Compound & Space group & System & Method & avg. NN distance r_NN [angstrom] & Mean distance between the lutetium site and the 13 closest atoms [angstrom] \\
\hline
tetragonal Lu2MgZn & P4/mmm & same cell size and shape as MgLa2Zn & DFT-PBEsol & 3.225 & 3.447 \\